Calculated properties

Compound, Space group, Functional, "Absorption cross section per particle volume (C_abs/V) for a small sphere immersed in water, 400 to 700 nm [μm²/μm³]", "Absorption cross section per particle volume (C_abs/V) for a small sphere immersed in water, 700 to 1350 nm [μm²/μm³]"
ZrIrB4, Pbam, r2SCAN, 15, 5.2
Y4RhCu2Zn, R-3m, r2SCAN, 23, 8.3
Pu2Os3Si, R-3m, r2SCAN, 12, 3.3
Cs2BH4, P2_1/m, r2SCAN+rVV10, 6.8, 20
Mg2Ag4Zn, Cmmm, r2SCAN, 20, 1.6
Ti4ZnPN2, P-6m2, r2SCAN, 14, 5.4
Sr2RhPd3Sb4, P-4m2, r2SCAN, 29, 6.3
Ni9CuGe2, P4/mmm, r2SCAN, 17, 3.2